At the PBEsol level, BaSrCrNbO6 in F-43m (remark: not the ground state) shows a total spin moment per formula unit of 3.0 μB.
According to r2SCAN+U, Rb16PbTi15O40 in Cm has a total spin moment per formula unit of 0.00 μB.